DFT results

[r2SCAN] MnNiCuZn (F-43m): bare plasma frequency ωpl = 7.27 eV, root-mean-square Fermi velocity = 7.15 ×10⁵ m/s, ρλ = 7.31 ×10⁻¹⁶ Ω m², spin polarisation of the current = 45 %
[r2SCAN] Ti4CON2 (P2/m): bare plasma frequency ωpl = 5.02 eV, root-mean-square Fermi velocity = 5.03 ×10⁵ m/s, ρλ = 10.4 ×10⁻¹⁶ Ω m², minimum plasma frequency = 3.96 eV, Drude plasma energy (maximum over directions) = 5.79 eV, ρλ product along the best axis = 8.20 ×10⁻¹⁶ Ω m²
[r²SCAN+rVV10] La3YBi4 (Cmmm): bare plasma frequency ωpl = 1.21 eV, root-mean-square Fermi velocity = 4.58 ×10⁵ m/s, ρλ = 161 ×10⁻¹⁶ Ω m², minimum plasma frequency = 1.15 eV, Drude plasma energy (maximum over directions) = 1.30 eV, ρλ product along the best axis = 142 ×10⁻¹⁶ Ω m²
[r²SCAN+rVV10] NaAgSbBr6 (P312): bare plasma frequency ωpl = 1.06 eV, root-mean-square Fermi velocity = 1.54 ×10⁵ m/s, ρλ = 72.1 ×10⁻¹⁶ Ω m², minimum plasma frequency = 0.96 eV, Drude plasma energy (maximum over directions) = 1.24 eV, ρλ product along the best axis = 57.0 ×10⁻¹⁶ Ω m²
[r2SCAN] Ti4GeC2S (P-6m2): bare plasma frequency ωpl = 3.31 eV, root-mean-square Fermi velocity = 3.64 ×10⁵ m/s, ρλ = 17.6 ×10⁻¹⁶ Ω m², minimum plasma frequency = 2.80 eV, Drude plasma energy (maximum over directions) = 3.54 eV, ρλ product along the best axis = 15.7 ×10⁻¹⁶ Ω m²
[r2SCAN] SrPdN (P42/mmc): bare plasma frequency ωpl = 4.17 eV, root-mean-square Fermi velocity = 5.61 ×10⁵ m/s, ρλ = 15.9 ×10⁻¹⁶ Ω m², minimum plasma frequency = 0.57 eV, Drude plasma energy (maximum over directions) = 5.09 eV, ρλ product along the best axis = 10.7 ×10⁻¹⁶ Ω m²
[r2SCAN] Y2Cu5Al5 (Pmmm): bare plasma frequency ωpl = 4.82 eV, root-mean-square Fermi velocity = 7.11 ×10⁵ m/s, ρλ = 15.6 ×10⁻¹⁶ Ω m², minimum plasma frequency = 4.62 eV, Drude plasma energy (maximum over directions) = 5.15 eV, ρλ product along the best axis = 14.4 ×10⁻¹⁶ Ω m²
[r2SCAN] HfTaCN (R3m): bare plasma frequency ωpl = 6.96 eV, root-mean-square Fermi velocity = 8.64 ×10⁵ m/s, ρλ = 9.20 ×10⁻¹⁶ Ω m², minimum plasma frequency = 5.36 eV, Drude plasma energy (maximum over directions) = 7.64 eV, ρλ product along the best axis = 7.81 ×10⁻¹⁶ Ω m²
[r2SCAN] Na2MnScS4 (P2/m): bare plasma frequency ωpl = 1.34 eV, root-mean-square Fermi velocity = 2.72 ×10⁵ m/s, ρλ = 78.9 ×10⁻¹⁶ Ω m², minimum plasma frequency = 0.79 eV, Drude plasma energy (maximum over directions) = 1.74 eV, ρλ product along the best axis = 49.3 ×10⁻¹⁶ Ω m²
[r2SCAN] Mg5Hf (P4/mmm): bare plasma frequency ωpl = 4.99 eV, root-mean-square Fermi velocity = 7.22 ×10⁵ m/s, ρλ = 15.0 ×10⁻¹⁶ Ω m², minimum plasma frequency = 3.87 eV, Drude plasma energy (maximum over directions) = 5.47 eV, ρλ product along the best axis = 12.8 ×10⁻¹⁶ Ω m²
[r2SCAN] In4Sn2Bi (R-3m): bare plasma frequency ωpl = 7.85 eV, root-mean-square Fermi velocity = 12.0 ×10⁵ m/s, ρλ = 10.1 ×10⁻¹⁶ Ω m², minimum plasma frequency = 7.16 eV, Drude plasma energy (maximum over directions) = 8.17 eV, ρλ product along the best axis = 9.10 ×10⁻¹⁶ Ω m²
[r2SCAN] Nb2V5Mo5 (C2/m): bare plasma frequency ωpl = 5.20 eV, root-mean-square Fermi velocity = 4.48 ×10⁵ m/s, ρλ = 9.18 ×10⁻¹⁶ Ω m², minimum plasma frequency = 4.83 eV, Drude plasma energy (maximum over directions) = 5.75 eV, ρλ product along the best axis = 7.76 ×10⁻¹⁶ Ω m²
[r2SCAN] LaNi2Si2N (I4/mmm): bare plasma frequency ωpl = 4.31 eV, root-mean-square Fermi velocity = 4.59 ×10⁵ m/s, ρλ = 12.6 ×10⁻¹⁶ Ω m², minimum plasma frequency = 3.08 eV, Drude plasma energy (maximum over directions) = 4.81 eV, ρλ product along the best axis = 10.4 ×10⁻¹⁶ Ω m²
[r2SCAN] Pd5B2 (C2/c): bare plasma frequency ωpl = 4.20 eV, root-mean-square Fermi velocity = 5.31 ×10⁵ m/s, ρλ = 15.5 ×10⁻¹⁶ Ω m², minimum plasma frequency = 3.80 eV, Drude plasma energy (maximum over directions) = 4.41 eV, ρλ product along the best axis = 14.2 ×10⁻¹⁶ Ω m²
[r2SCAN] Nb3V4Fe2 (P-1): bare plasma frequency ωpl = 2.99 eV, root-mean-square Fermi velocity = 2.52 ×10⁵ m/s, ρλ = 16.3 ×10⁻¹⁶ Ω m², minimum plasma frequency = 2.67 eV, Drude plasma energy (maximum over directions) = 3.21 eV, ρλ product along the best axis = 14.3 ×10⁻¹⁶ Ω m²
[r2SCAN] Y3Ir2Ag (P4/mmm): bare plasma frequency ωpl = 4.47 eV, root-mean-square Fermi velocity = 5.76 ×10⁵ m/s, ρλ = 15.5 ×10⁻¹⁶ Ω m², minimum plasma frequency = 4.43 eV, Drude plasma energy (maximum over directions) = 4.55 eV, ρλ product along the best axis = 15.3 ×10⁻¹⁶ Ω m²
[r²SCAN+rVV10] Cs4PtH6 (Im-3m): bare plasma frequency ωpl = 1.84 eV, root-mean-square Fermi velocity = 3.05 ×10⁵ m/s, ρλ = 48.9 ×10⁻¹⁶ Ω m², spin polarisation of the current = 29 %
[r2SCAN] Ce2Ru2Sn (Cmmm): bare plasma frequency ωpl = 2.83 eV, root-mean-square Fermi velocity = 3.13 ×10⁵ m/s, ρλ = 21.1 ×10⁻¹⁶ Ω m², minimum plasma frequency = 1.98 eV, Drude plasma energy (maximum over directions) = 3.25 eV, ρλ product along the best axis = 16.8 ×10⁻¹⁶ Ω m²
[r2SCAN] YMg2Cu4 (I4/mmm): bare plasma frequency ωpl = 5.55 eV, root-mean-square Fermi velocity = 6.11 ×10⁵ m/s, ρλ = 10.8 ×10⁻¹⁶ Ω m², minimum plasma frequency = 5.50 eV, Drude plasma energy (maximum over directions) = 5.57 eV, ρλ product along the best axis = 10.5 ×10⁻¹⁶ Ω m²
[r²SCAN+rVV10] ZrSb (P63/mmc): bare plasma frequency ωpl = 2.50 eV, root-mean-square Fermi velocity = 3.86 ×10⁵ m/s, ρλ = 31.9 ×10⁻¹⁶ Ω m², minimum plasma frequency = 2.04 eV, Drude plasma energy (maximum over directions) = 2.71 eV, ρλ product along the best axis = 28.3 ×10⁻¹⁶ Ω m²
[r2SCAN] SmPd2Ga (Pnma): bare plasma frequency ωpl = 3.29 eV, root-mean-square Fermi velocity = 4.04 ×10⁵ m/s, ρλ = 19.6 ×10⁻¹⁶ Ω m², minimum plasma frequency = 2.92 eV, Drude plasma energy (maximum over directions) = 3.87 eV, ρλ product along the best axis = 14.6 ×10⁻¹⁶ Ω m²
[r²SCAN+U+rVV10] PuVCl6 (C2/m): bare plasma frequency ωpl = 0.41 eV, root-mean-square Fermi velocity = 0.62 ×10⁵ m/s, ρλ = 204 ×10⁻¹⁶ Ω m², minimum plasma frequency = 0.08 eV, Drude plasma energy (maximum over directions) = 0.60 eV, ρλ product along the best axis = 98.3 ×10⁻¹⁶ Ω m²
[r2SCAN] Y2ZnIn3 (Fmmm): bare plasma frequency ωpl = 4.05 eV, root-mean-square Fermi velocity = 5.77 ×10⁵ m/s, ρλ = 18.5 ×10⁻¹⁶ Ω m², minimum plasma frequency = 3.97 eV, Drude plasma energy (maximum over directions) = 4.17 eV, ρλ product along the best axis = 17.4 ×10⁻¹⁶ Ω m²
[r2SCAN] Mg2ZrPd (F-43m): bare plasma frequency ωpl = 1.11 eV, root-mean-square Fermi velocity = 2.49 ×10⁵ m/s, ρλ = 128 ×10⁻¹⁶ Ω m²